First-principles data

r²SCAN+U run on MgFe11O18 (P1) finished: unit cell volume = 303.6 Å³, number of atoms in the cell = 30, volume per atom = 10.12 Å³
HISS run on Ni3Pd2PtMnFe (Pm) (remark: doubtful: the cell isn't fully relaxed) finished: cell volume (8 atoms) = 113.5 Å³
DFT (r2SCAN) run on RbLiIn2O4 (R-3m) finished: unit cell volume (hexagonal axes) = 315.6 Å³, number of formula units Z = 3
DFT (r2SCAN) run on perovskite gadolinium scandate finished: unit cell volume (20 atoms) = 252.6 Å³